{"formula": "NaGeTe₂", "sg": "P2/c", "case": "temperature: 600, bands: hse06, doping: 21", "xc": "Boltzmann transport at a constant relaxation time (r2SCAN's bands fitted to HSE06's, with spin-orbit coupling)", "S (n-type, 10²¹ cm⁻³, 600 K, constant τ) [μV K⁻¹]": -71, "electron conductivity effective mass at n = 10²¹ cm⁻³ and 600 K [m0]": 0.93, "complexity factor N_v*K* for n-type doping of 10²¹ carriers/cm³ at 600 K": 1.5, "(S²σ)_max for electron doping (CRTA, τ = 10 fs, T = 600 K) [μW/(cm K²)]": 20.1, "maximum n-type power factor along the best axis at 600 K (τ = 10 fs) [μW/(cm K²)]": 42.8, "best-to-worst-axis S²σ ratio at 600 K, at the electron concentration that maximises the best-axis S²σ": 6.9}